Crystal, Space group, System, Theory, Remark, Result
B8 aluminum phosphide, -, T/K = 600, DFT (r2SCAN), "metallic, and in good metals electrons carry most of the heat; by r2SCAN, their part is 21 W/(m K) at 300 K; the lattice part leaves out scattering by electrons, so may be too high", κ_lat 3.9 W/mK; κL (isotopically pure) 3.9 W/mK; lattice contribution to the thermal conductivity with 100 nm grains 3.5 W/mK; thermal diffusivity due to phonons 1.6 mm²/s; isochoric heat capacity Cv 2.50 MJ/(m³ K); Cv-weighted anharmonic phonon linewidth as % of frequency 7.2
Ba3V2O8(0001) [R-3m]/Ta3N5(110) [Cmcm], -, -, r²SCAN+rVV10, -, work of separation W_sep 0.923 J/m2; shortest interatomic distance across the interface 2.08 Å; potential step due to the interface dipole -3.65 eV
"largely disordered SrTl in contact with a-HfO2, with 4.5 O/nm² at the interface", -, -, DFT (r2SCAN), a learned potential made the glass, "Φm,vac (separated metal slab) 2.966 eV"
Ba2MgReN4, P21/m, -, DFT (r2SCAN), -, magnesium electric field gradient (Vzz) 0.26 ×10²¹ V/m²; magnesium electric field gradient (EFG) asymmetry parameter 0.10; absolute value of the nuclear quadrupole coupling constant of magnesium 1.23 MHz; highest ν_NQR(Mg) 0.368 MHz; rhenium electric field gradient (Vzz) -3.94 ×10²¹ V/m²; rhenium electric field gradient (EFG) asymmetry parameter 0.68